Simulation summary

Calculations on O14P4Sn3 [#14] with HSE06 yield a unit cell volume (Z = 2) of 631.3 Å³.
Calculations on La2Pt2Mg [P4/mbm] with PBEsol yield a conventional cell volume (10 atoms) of 238.6 Å³.
Calculations on CuLa2Li5Y4 [#139] with SevenNet-l3i5 (machine-learned potential) yield a conventional cell volume of 625.4 Å³ and a number of atoms in the cell of 24.
With r2SCAN+rVV10, we obtain for C4Cr4Mo2NbZr [#107] a cell volume V of 274.5 Å³ and a number of atoms in the cell of 24.
Calculations on AgAuNa2Se2 [#187] with r²SCAN yield a volume of the unit cell of 136.2 Å³ and a number of formula units Z of 1.
With r²SCAN, we obtain for altaite (PbTe) a unit-cell volume of 278.9 Å³ and a number of formula units Z of 4.
Calculations on AsB2KO6 [#148] with SevenNet-0 (machine-learned potential) yield a unit cell volume (hexagonal axes) of 360.3 Å³ and a number of formula units Z of 3.
With HISS, we obtain for AgRhS2 [R-3m] a cell volume V (hexagonal axes) of 230.6 Å³ and a number of atoms in the cell of 12.